{"formula": "YCuW2O8", "sg": "P-1", "xc": "SevenNet-l3i5 (machine-learned potential)", "unit cell volume [Å³]": 163.5, "number of formula units Z": 1}
{"formula": "WMn4Al", "sg": "F-43m", "xc": "HSE03", "remark": "doubtful", "unit cell volume [Å³]": 386.8, "number of formula units Z": 4}